orthorhombic ScZr2Ti in Pmmn, orthorhombic was studied in r2SCAN, where its volume of the conventional unit cell (8 atoms) equals 176.7 Å³ and its volume per atom equals 22.09 Å³. tetragonal Mn2W in I4/mmm, tetragonal was studied in r2SCAN, where its volume of the conventional unit cell equals 84.82 Å³ and its number of formula units Z equals 2. Within PET-MAD-S 1.6 (machine-learned potential), tetragonal Ba2Mg2AsSbF2 in P4mm, tetragonal is found to have a volume of the conventional unit cell of 196.3 Å³ and a number of formula units Z of 1. monoclinic SrBi2O4 in C2/m, monoclinic was studied in r2SCAN+U, where its volume of the conventional unit cell equals 532.0 Å³ and its number of formula units Z equals 4. Within r2SCAN, rock-salt InP in Fm-3m, cubic is found to have a volume of the conventional unit cell of 165.9 Å³ and a number of atoms in the cell of 8. Within r2SCAN+rVV10, orthorhombic CdSnS2 in Amm2, orthorhombic is found to have a volume of the conventional unit cell of 180.5 Å³ and a number of atoms in the cell of 8. Within PET-OMat-S (machine-learned potential), tetragonal NaScFe2O4 in P4/mmm, tetragonal is found to have a volume of the conventional unit cell of 96.49 Å³, a number of formula units Z of 1 and a volume per atom of 12.06 Å³. rhombohedral ordered In0.5Ga0.5P0.5Sb0.5 in R3m, rhombohedral was studied in PBEsol, where its volume of the conventional unit cell (hexagonal axes, 24 atoms) equals 647.3 Å³ and its volume per atom equals 26.97 Å³. Within r2SCAN, trigonal Cr5Te6 in P-31c, trigonal is found to have a volume of the conventional unit cell of 542.7 Å³ and a number of formula units Z of 2. orthorhombic ZnNiF4 in Cmmm, orthorhombic was studied in r2SCAN+U, where its volume of the conventional unit cell equals 136.1 Å³ and its number of atoms in the cell equals 12. Within HSE06, cubic TiCuFeAl in F-43m, cubic is found to have a volume of the conventional unit cell (16 atoms) of 203.5 Å³. monoclinic TiSi2O6 in C2, monoclinic was studied in r2SCAN, where its volume of the conventional unit cell equals 257.6 Å³ and its number of formula units Z equals 2. rhombohedral Zr2Te3 in R-3, rhombohedral was studied in r2SCAN+rVV10, where its volume of the conventional unit cell (hexagonal axes, 30 atoms) equals 850.5 Å³. Y3O4 in C2/m was studied in r2SCAN, where its volume of the conventional unit cell (Z = 4) equals 418.9 Å³ and its volume per atom equals 14.96 Å³. Within AM05, cubic PbF2 in Fm-3m, cubic is found to have a volume of the conventional unit cell (Z = 4) of 208.7 Å³. tetragonal ZrHfCN in I-4m2, tetragonal was studied in PET-OMAD-S (machine-learned potential), where its volume of the conventional unit cell equals 192.4 Å³, its number of formula units Z equals 4 and its volume per atom equals 12.02 Å³.